Computed values

Calculations on Pd6InSb (No. 187) with PBEsol+DMFT yield an electronic specific-heat coefficient γ of 7.016 mJ/(mol K²).
Calculations on VTi2Se4Te2 (No. 12) with PBEsol+DMFT yield an electronic specific-heat coefficient γ of 41.589 mJ/(mol K²).
Calculations on PtCo2GeSi2 (No. 38) with PBEsol+DMFT yield an electronic specific-heat coefficient γ of 10.944 mJ/(mol K²).
Calculations on Hf4VCrN4 (No. 8) with PBEsol+DMFT yield an electronic specific-heat coefficient γ of 13.57 mJ/(mol K²).
With PBEsol+DMFT, we obtain for IrCo2 (No. 12) an electronic specific-heat coefficient γ of 32.64 mJ/(mol K²).
Calculations on HfTiSe2Te2 (No. 156) (at the lattice parameters of HfZrSe2Te2) with PBEsol+DMFT (remark: doubtful: differences from other cells or methods may come from unequal k-meshes, smearings or other settings) yield an electronic specific-heat coefficient γ of 1.728 mJ/(mol K²).
Calculations on Sc5Ni (No. 12) (under an applied pressure of 4 GPa) with PBEsol+DMFT yield an electronic specific-heat coefficient γ of 19.560 mJ/(mol K²).
With PBEsol+DMFT, we obtain for TaV2N (010) (No. 12) (6.5-Å-thick slab) an electronic specific-heat coefficient γ of 9.396 mJ/(mol K²).
With PBEsol+DMFT, we obtain for Hf3Zr3CoBi2 (P-62m) (-1% biaxial strain in the (0001) plane) an electronic specific-heat coefficient γ of 18.000 mJ/(mol K²).
Calculations on V2Si5C7 (R3m) with PBEsol+DMFT yield an electronic specific-heat coefficient γ of 17.00 mJ/(mol K²).
With PBEsol+DMFT, we obtain for MoPt2 (No. 71) an electronic specific-heat coefficient γ of 4.695 mJ/(mol K²).
Calculations on Co6BGe2 (No. 189) with PBEsol+DMFT yield an electronic specific-heat coefficient γ of 67.653 mJ/(mol K²).
With PBEsol+DMFT, we obtain for ZrNi2Si2 (No. 139) an electronic specific-heat coefficient γ of 6.260 mJ/(mol K²).
Calculations on MnFe3Co2Ni2 (No. 38) (under an applied pressure of 15 GPa) with PBEsol+DMFT yield an electronic specific-heat coefficient γ of 101.52 mJ/(mol K²).
With PBEsol+DMFT, we obtain for LaRuOsSi2 (No. 119) an electronic specific-heat coefficient γ of 5.305 mJ/(mol K²).
With PBEsol+DMFT, we obtain for CaLaPt2Ni6B2 (P6/mmm) (+1% biaxial strain in the (0001) plane) an electronic specific-heat coefficient γ of 11.12 mJ/(mol K²).
Calculations on Ni7Sn (No. 187) with PBEsol+DMFT yield an electronic specific-heat coefficient γ of 100.48 mJ/(mol K²).
With PBEsol+DMFT, we obtain for 1T-Nb2CS2 (P-3m1) an electronic specific-heat coefficient γ of 3.305 mJ/(mol K²).
With PBEsol+DMFT, we obtain for LuZrTi2P2 (No. 107) an electronic specific-heat coefficient γ of 12.876 mJ/(mol K²).
Calculations on Ti2S3Te (No. 156) (under an applied pressure of 4 GPa) with PBEsol+DMFT yield an electronic specific-heat coefficient γ of 4.608 mJ/(mol K²).
With PBEsol+DMFT, we obtain for CoAuCu3In (No. 156) (at the lattice parameters of PdAuCu3In) an electronic specific-heat coefficient γ of 56.466 mJ/(mol K²).
With PBEsol+DMFT, we obtain for NbTe4 (No. 124) (-0.75% (100) biaxial strain) an electronic specific-heat coefficient γ of 3.245 mJ/(mol K²).
With PBEsol+DMFT, we obtain for L10 NiPd an electronic specific-heat coefficient γ of 137.50 mJ/(mol K²).
Calculations on Cr2Co (No. 227) with PBEsol+DMFT yield an electronic specific-heat coefficient γ of 9.714 mJ/(mol K²).